{"formula": "PbSn(BO3)2", "sg": "R-3", "xc": "G0W0 from r²SCAN (with r²SCAN's spin-orbit coupling added)", "computed lowest direct G₀W₀ quasiparticle gap including SOC [eV]": 6.29, "computed energy of the minimum direct gap above Eg in G₀W₀ with SO coupling [eV]": 0.67}
{"formula": "wurtzite boron phosphide", "sg": "P6_3mc", "xc": "G0W0 from r²SCAN", "computed lowest direct G₀W₀ quasiparticle gap including SOC [eV]": 3.80, "computed energy of the minimum direct gap above Eg in G₀W₀ with SO coupling [eV]": 1.89}
{"formula": "BaSe2S", "sg": "Cmm2", "xc": "G0W0 from r²SCAN (with r²SCAN's spin-orbit coupling added)", "computed lowest direct G₀W₀ quasiparticle gap including SOC [eV]": 2.47, "computed energy of the minimum direct gap above Eg in G₀W₀ with SO coupling [eV]": 0.00}
{"formula": "AlBO3 (aluminum orthoborate)", "sg": "P-62c", "xc": "G0W0 from r²SCAN", "computed lowest direct G₀W₀ quasiparticle gap including SOC [eV]": 9.89, "computed energy of the minimum direct gap above Eg in G₀W₀ with SO coupling [eV]": 0.27}
{"formula": "Cs2Sr2SbAsO6", "sg": "P2_1", "xc": "G0W0 from r²SCAN (with r²SCAN's spin-orbit coupling added)", "computed lowest direct G₀W₀ quasiparticle gap including SOC [eV]": 5.89, "computed energy of the minimum direct gap above Eg in G₀W₀ with SO coupling [eV]": 0.09}